Calculated properties

- LuNi4As (Cmmm): r2SCAN heat of formation -0.49 eV per atom
- hexagonal La5Sn3Br (P6_3/mcm, hexagonal): r2SCAN heat of formation -1.15 eV per atom
- orthorhombic TlV2S4 (Imm2, orthorhombic): r2SCAN heat of formation -0.99 eV per atom
- triclinic ordered NbSe1.25S0.25Te0.5 (P1, triclinic): rVV10 heat of formation -0.74 eV per atom
- orthorhombic Hf3PdO (Cmcm, orthorhombic): r2SCAN heat of formation -1.41 eV per atom
- monoclinic Zr2IrNiGe4 (Pm, monoclinic): r2SCAN heat of formation -0.48 eV per atom
- tetragonal Zr4GeP (P4/mcc, tetragonal): r2SCAN heat of formation -0.98 eV per atom
- triclinic Na2S2O7 (sodium pyrosulfate) (P-1, triclinic): r2SCAN heat of formation -1.74 eV per atom
- monoclinic Tl2PaU2S6 (C2/m, monoclinic): r2SCAN+rVV10 heat of formation -1.46 eV per atom
- orthorhombic La2FeCo2 (Immm, orthorhombic): r2SCAN heat of formation 0.08 eV per atom
- cubic Mo3SnN (Pm-3m, cubic): r2SCAN heat of formation -0.09 eV per atom
- rhombohedral SnTi2Se6 (R-3, rhombohedral): HSE06+D3(BJ) heat of formation -0.93 eV per atom
- monoclinic SrZn3Ga2 (C2/m, monoclinic): r2SCAN heat of formation -0.30 eV per atom
- Y2NS (R3m): HSE06 heat of formation -1.95 eV per atom
- monoclinic Pb2HgSnTe4 (P2/m, monoclinic): r2SCAN-L (remark: doubtful: it includes the strain energy of another functional's geometry) heat of formation -0.30 eV per atom
- tetragonal ZnAlBS4 (I-4, tetragonal): r2SCAN heat of formation -0.89 eV per atom